With DFT-r2SCAN, we obtain for CaGe (Cmcm) a cell volume of 197.0 Å³, a number of formula units Z of 4 and a volume per atom of 24.62 Å³.